Simulation summary

KRbLi2I4 (Amm2); PBEsol; unit cell volume 598.3 Å³; number of formula units Z 2; volume per atom 37.39 Å³
Li2CdZnF6 (R-3); r2SCAN; conventional cell volume (hexagonal axes, 30 atoms) 347.4 Å³
KAuPuS$_{3}$ (Cmcm); r2SCAN+rVV10; unit cell volume 585.4 Å³; number of formula units Z 4
HfZr$_{3}$Ge$_{4}$Si$_{4}$ (C222); PET-OMat-S (machine-learned potential); volume of the conventional unit cell (24 atoms) 418.5 Å³
PtNiSi (P3m1); PBE; unit cell volume (Z = 2) 82.48 Å³
Fr4Cu3F10 (C2/m); r2SCAN; unit cell volume 651.8 Å³; number of formula units Z 2; volume per atom 19.17 Å³
Ti$_{5}$Nb$_{4}$Al (P4/mmm); PET-OMAD-S (machine-learned potential); cell volume 166.7 Å³; number of formula units Z 1
Be$_{2}$PoTe (Pmc2$_{1}$); r2SCAN+rVV10; unit cell volume (8 atoms) 189.1 Å³
Sn$_{2}$Ta$_{2}$O$_{7}$ (Fd$\bar{3}$m); HSEsol; cell volume (88 atoms) 1174 Å³
HfMo$_{3}$C$_{3}$ (Pm$\bar{3}$m); r2SCAN; unit cell volume (Z = 1) 83.30 Å³
GaAlO$_{3}$ (R32); LDA; unit cell volume (hexagonal axes) 271.9 Å³; number of atoms in the cell 30
Ti3Cu (Immm); PBEsol; unit cell volume (8 atoms) 121.1 Å³
KSrCoO$_{3}$ (Cmce); PBE+U; unit cell volume (Z = 8) 784.3 Å³; volume per atom 16.34 Å³
AlGa$_{5}$P$_{2}$As$_{4}$ (C2/m); HSE06; unit-cell volume (Z = 2) 434.8 Å³
Sr$_{2}$IrO$_{5}$ (Pnma); r2SCAN; cell volume (Z = 4) 433.0 Å³; volume per atom 13.53 Å³
NdSb (Fm-3m); r2SCAN; volume of the unit cell (8 atoms) 262.2 Å³; volume per atom 32.78 Å³
MgZn$_{3}$Hg$_{2}$S$_{2}$Se$_{4}$ (Cm); PET-OMat-S+D3(BJ) (machine-learned potential); unit cell volume (Z = 2) 578.3 Å³
CdSnBi$_{2}$ (I$\bar{4}$2d); PET-MAD-S 1.6 (machine-learned potential); unit cell volume (Z = 4) 611.1 Å³
Pb$_{3}$SnSeTe$_{2}$S (C2); PET-OMat-S (machine-learned potential); volume of the unit cell (Z = 4) 1022 Å³
Au$_{3}$InCl$_{6}$ (R$\bar{3}$); HSEsol; cell volume (hexagonal axes) 798.3 Å³; number of formula units Z 3
SrAg$_{2}$S$_{2}$ (P$\bar{3}$m1); PET-OMAD-S (machine-learned potential); cell volume 106.3 Å³; number of formula units Z 1
Cs2InAsI6 (Fm-3m); r2SCAN+rVV10; unit cell volume (Z = 4) 1703 Å³
In$_{5}$Sc$_{3}$N$_{8}$ (Cmm2); SevenNet-l3i5 (machine-learned potential); unit cell volume 496.9 Å³; number of formula units Z 2
Sn$_{3}$PbSe$_{2}$Te$_{2}$ (Fmm2); PET-OMat-S (machine-learned potential); volume of the unit cell (Z = 4) 1020 Å³